Simulation summary

formula & space group & case & functional & binding energy from the valence band top [eV] \\
\hline
Mg$_2$In$_2$Se$_5$ & P$\bar{3}$m1 & Se 3d5/2 & HSE06 & 52.50 \\